At the r2SCAN level, Lu2 Ru3 Si5 in P4/mnc, tetragonal shows a convex hull distance ΔE_hull of 0.0 meV atom⁻¹, an atomization energy per atom of 5.95 eV/atom, a total density of states (TDOS) at E_F of 0.22 per eV per atom, an unenhanced Sommerfeld coefficient γ of 5.2 mJ/(mol K²) and a volumetric mass density of 8.48 g/cm^3.

According to r2SCAN, Au5 Mn3 in C2/m, monoclinic has a convex hull distance ΔE_hull of 53 meV atom⁻¹, an atomization energy per atom of 3.61 eV/atom, a total density of states (TDOS) at E_F of 0.34 per eV per atom, an unenhanced Sommerfeld coefficient γ of 6.40 mJ/(mol K²), a volumetric mass density of 14.21 g/cm^3 and an energy of formation including the spin-orbit interaction of -0.278 eV/atom.

According to r2SCAN+rVV10, PdClF3 in P1 has a convex hull distance ΔE_hull of 83 meV atom⁻¹, an atomization energy per atom of 2.84 eV/atom, a total density of states (TDOS) at E_F of 0.27 per eV per atom, an unenhanced Sommerfeld coefficient γ of 3.15 mJ/(mol K²) and a volumetric mass density of 3.79 g/cm^3.

At the r2SCAN level, Ge1 La2 Pt6 in C2/m, monoclinic shows a convex hull distance ΔE_hull of 33 meV atom⁻¹, an atomization energy per atom of 6.09 eV/atom, a total density of states (TDOS) at E_F of 0.39 per eV per atom, an unenhanced Sommerfeld coefficient γ of 8.19 mJ/(mol K²), a volumetric mass density of 14.66 g/cm^3 and an energy of formation including the spin-orbit interaction of -0.955 eV/atom.

At the r2SCAN level, Ca2 In2 La1 Mg2 in R3̄m, rhombohedral shows a convex hull distance ΔE_hull of 56 meV atom⁻¹, an atomization energy per atom of 2.72 eV/atom, a total density of states (TDOS) at E_F of 0.43 per eV per atom, an unenhanced Sommerfeld coefficient γ of 7.14 mJ/(mol K²) and a volumetric mass density of 3.96 g/cm^3.

According to r2SCAN, Ba2 In1 Zn3 in Fmmm, orthorhombic has a convex hull distance ΔE_hull of 72 meV atom⁻¹, an atomization energy per atom of 2.10 eV/atom, a total density of states (TDOS) at E_F of 0.89 per eV per atom, an unenhanced Sommerfeld coefficient γ of 12.54 mJ/(mol K²) and a volumetric mass density of 5.33 g/cm^3.

According to r2SCAN, Fe4 Hf1 P2 in P4₂/mnm, tetragonal has a convex hull distance ΔE_hull of 7 meV atom⁻¹, an atomization energy per atom of 5.11 eV/atom, a total density of states (TDOS) at E_F of 0.56 per eV per atom, an unenhanced Sommerfeld coefficient γ of 9.17 mJ/(mol K²), a volumetric mass density of 8.70 g/cm^3 and an energy of formation including the spin-orbit interaction of -0.568 eV/atom.

At the r2SCAN level, Al5 La3 Ni1 in P6̄2m, hexagonal shows a convex hull distance ΔE_hull of 95 meV atom⁻¹, an atomization energy per atom of 4.28 eV/atom, a total density of states (TDOS) at E_F of 0.54 per eV per atom, an unenhanced Sommerfeld coefficient γ of 11.43 mJ/(mol K²) and a volumetric mass density of 4.91 g/cm^3.

At the r2SCAN level, Ir1 Ru2 V1 in P1, triclinic shows a convex hull distance ΔE_hull of 31 meV atom⁻¹, an atomization energy per atom of 6.38 eV/atom, a total density of states (TDOS) at E_F of 0.73 per eV per atom, an unenhanced Sommerfeld coefficient γ of 6.88 mJ/(mol K²), a volumetric mass density of 13.63 g/cm^3 and an energy of formation including the spin-orbit interaction of -0.287 eV/atom.

According to r2SCAN, Co3 Ir1 in Pmm2, orthorhombic has a convex hull distance ΔE_hull of 31 meV atom⁻¹, an atomization energy per atom of 5.29 eV/atom, a total density of states (TDOS) at E_F of 0.87 per eV per atom, an unenhanced Sommerfeld coefficient γ of 8.24 mJ/(mol K²), a volumetric mass density of 12.98 g/cm^3 and an energy of formation including the spin-orbit interaction of 0.025 eV/atom.

According to r2SCAN, In1 Ir4 Ti3 in P4/mmm, tetragonal has a convex hull distance ΔE_hull of 38 meV atom⁻¹, an atomization energy per atom of 6.42 eV/atom, a total density of states (TDOS) at E_F of 0.47 per eV per atom, an unenhanced Sommerfeld coefficient γ of 8.88 mJ/(mol K²), a volumetric mass density of 13.93 g/cm^3 and an energy of formation including the spin-orbit interaction of -0.788 eV/atom.

At the r2SCAN level, Au6 Ca5 Mg1 in Immm, orthorhombic shows a convex hull distance ΔE_hull of 47 meV atom⁻¹, an atomization energy per atom of 3.49 eV/atom, a total density of states (TDOS) at E_F of 0.60 per eV per atom, an unenhanced Sommerfeld coefficient γ of 17.0 mJ/(mol K²), a volumetric mass density of 8.65 g/cm^3 and an energy of formation including the spin-orbit interaction of -0.773 eV/atom.